Simulation summary

When Al6SbP2As3 (Cm) is calculated with GFN1-xTB (tight binding), the volume of the unit cell (24 atoms) is 527.2 Å³. When ordered CaSe0.5Te0.5 (#187) is calculated with rMS-RPBEl, the volume of the unit cell (4 atoms) is 151.8 Å³. When WSi (P213) is calculated with GGA-PBEsol, the volume of the unit cell (8 atoms) is 113.9 Å³. We ran PET-MAD-S 1.6+D3(BJ) (machine-learned potential) on S4 Sn1 Ti1 (#82) and found that its volume of the unit cell (12 atoms) is 307.9 Å³.